SrAlOsO<sub>5</sub> (No. 15); r2SCAN meta-GGA; total magnetic moment per atom 0.0 μB per atom
Ta<sub>3</sub>PoI<sub>7</sub> (No. 156); r2SCAN+rVV10; electron effective mass m* 1.20 mₑ
ScAg8 (I4/mmm); r2SCAN meta-GGA; average Sc Bader charge 1.63 e; average Ag Bader charge -0.20 e
Nb<sub>2</sub>CrPd<sub>9</sub> (No. 123); r2SCAN meta-GGA; total magnetic moment per atom 0.4 μB per atom
a-SiO<sub>2</sub>/a-HfO<sub>2</sub> (oxide layer: 75% Be + 25% La); r2SCAN meta-GGA (remark: a learned potential made the glass); threshold voltage shift ΔV<sub>th</sub> -0.192 V; increase in total thickness (Δd) 1.57 Å; per-cation energy referenced to the corresponding crystalline oxide 0.172 eV
SiH2Br2 (C2/c); rVV10 (remark: doubtful); electron effective mass m* 0.56 mₑ
RbAg3Te2 (P-3m1), +1.6% biaxial strain in the (0001) plane; HSE06 hybrid DFT; calculated bandgap 2.4 eV
triclinic CaMnP2O7 (calcium manganese pyrophosphate) (P-1), 600 K; r2SCAN+U; lattice thermal conductivity (κ<sub>l</sub>) along [100] 1.6 W/m-K; κ<sub>L</sub> along b 1.4 W/m-K; κ<sub>ph</sub> ∥ c 1.7 W/m-K